{"formula": "Fe1 Si1 Y1", "sg": "P4/nmm", "xc": "r2SCAN meta-GGA", "root-mean-square displacement of yttrium along the c axis at 298 K [Å]": 0.077, "298 K rms displacement ⟨u_⊥c²⟩^(1/2) of yttrium atoms [Å]": 0.073, "root-mean-square displacement of iron along the c axis at 298 K [Å]": 0.071, "298 K rms displacement ⟨u_⊥c²⟩^(1/2) of iron atoms [Å]": 0.085, "root-mean-square displacement of silicon along the c axis at 298 K [Å]": 0.091, "298 K rms displacement ⟨u_⊥c²⟩^(1/2) of silicon atoms [Å]": 0.074}
{"formula": "C10H18N2O6Zn2", "sg": "P21/c", "xc": "r²SCAN+rVV10", "√⟨u_a²⟩ of Zn at 298 K [Å]": 0.113, "Zn rms displacement from equilibrium along b, ⟨u_b²⟩^(1/2), at 298 K [Å]": 0.114, "root-mean-square displacement of zinc along the c axis at 298 K [Å]": 0.118, "√⟨u_a²⟩ of C at 298 K [Å]": 0.121, "C rms displacement from equilibrium along b, ⟨u_b²⟩^(1/2), at 298 K [Å]": 0.118, "root-mean-square displacement of carbon along the c axis at 298 K [Å]": 0.132}
{"formula": "Ga1 H5 Sr1", "sg": "Pnma", "xc": "r2SCAN meta-GGA", "√⟨u_a²⟩ of Sr at 298 K [Å]": 0.114, "Sr rms displacement from equilibrium along b, ⟨u_b²⟩^(1/2), at 298 K [Å]": 0.119, "root-mean-square displacement of strontium along the c axis at 298 K [Å]": 0.121, "√⟨u_a²⟩ of Ga at 298 K [Å]": 0.132, "Ga rms displacement from equilibrium along b, ⟨u_b²⟩^(1/2), at 298 K [Å]": 0.111, "root-mean-square displacement of gallium along the c axis at 298 K [Å]": 0.124}
{"formula": "Ag1 As1 O6 V1", "sg": "C2/c", "xc": "r2SCAN meta-GGA", "√⟨u_a²⟩ of As at 298 K [Å]": 0.065, "As rms displacement from equilibrium along b, ⟨u_b²⟩^(1/2), at 298 K [Å]": 0.071, "root-mean-square displacement of arsenic along the c axis at 298 K [Å]": 0.084, "√⟨u_a²⟩ of O at 298 K [Å]": 0.080, "O rms displacement from equilibrium along b, ⟨u_b²⟩^(1/2), at 298 K [Å]": 0.083, "root-mean-square displacement of oxygen along the c axis at 298 K [Å]": 0.088}